Cs3RbH4Se4 (P1); AM05; energy of mixing from CsHSe and RbHSe in the P-1 structure: 2.859 meV/atom